1. MnSi2O5 (C2/c, #15): PBEsol+DMFT at 600 K proportion of the DMFT states at the poorer bandgap edge belonging to one kind of magnetic ion 0.00 %